Calculated properties

Task: estimate the r²SCAN result for a N interstitial in orthorhombic Zr3GaO [Cmcm, No. 63].
Answer: volume that one added N atom takes up 5.0 Å³ and change of the cell's net moment with one N atom added 0.00 μB